Calculated properties

BaO2(001) (I4/mmm) deposited on MgIn2S4(100) (Fd-3m)
functional: r2SCAN+rVV10 with HSE06 band edges
band offset VBM(BaO2) − VBM(MgIn2S4): 0.748 eV
band offset CBM(BaO2) − CBM(MgIn2S4): 1.88 eV

Ga2O3(01-12) (R-3c) deposited on LaCrO3(110) (Pnma)
functional: r2SCAN+rVV10 with HSE06 band edges
band offset VBM(Ga2O3) − VBM(LaCrO3): -1.35 eV
band offset CBM(Ga2O3) − CBM(LaCrO3): -1.12 eV

I-42d ZnSnSb2(101) on P42/mnm ZnF2(100)
functional: r2SCAN+rVV10 with HSE06 band edges
band offset VBM(ZnSnSb2) − VBM(ZnF2): 5.53 eV
band offset CBM(ZnSnSb2) − CBM(ZnF2): -0.257 eV

Bi2In4S9(001) (P21/m) deposited on AlSb(110) (F-43m)
functional: r2SCAN+rVV10 with HSE06 band edges
band offset VBM(Bi2In4S9) − VBM(AlSb): -1.51 eV
band offset CBM(Bi2In4S9) − CBM(AlSb): -0.758 eV